DFT results

When Pt2Pd2SiGe (P4/nmm) (2 + 2 superlattice) is calculated with DFT-PBEsol, the V/N is 15 Å^3/atom. We ran r2SCAN+U+rVV10 on In2CrTiF8 (No. 2) and found that its mean Bader basin volume V_Bader of In is 24.6 Å3, its mean Bader basin volume V_Bader of Cr is 7.5 Å3, its mean Bader basin volume V_Bader of Ti is 8.0 Å3 and its mean Bader basin volume V_Bader of F is 13.4 Å3. We ran DFT-HSE06 on F_S in CuZn2AlS4 (No. 121) and found that its (1+/1-) CTL above the VBM is 2.13 eV and its (1+/1-) CTL below the CBM is 0.95 eV. We ran DFT-r2SCAN on Ag6AuGe (No. 38) and found that its resistivity × MFP, worst axis is 16.8 ×10⁻¹⁶ Ω m². When BiNbSe (C2/m) is calculated with DFT-r2SCAN, the C11 is 92.2 GPa, the C12 is 43.1 GPa, the C13 is 36.8 GPa, the C22 is 136 GPa, the C23 is 29.3 GPa and the C33 is 126 GPa. We ran DFT-r2SCAN on Ta2CdC (No. 194) and found that its enthalpy of formation is -0.4 eV per atom. We ran r2SCAN+rVV10 on FrBaPSe4 (No. 11) and found that its dNN(P–Se) is 2.18 angstrom, its dNN(Ba–Se) is 3.25 angstrom and its dNN(Fr–Se) is 3.69 angstrom. When Y5Ge3 (No. 193) (external pressure of 6 GPa) is calculated with DFT-r2SCAN, the electronic DOS in a window of about ±0.4 eV centered on the Fermi energy is 0.503 states/eV per atom.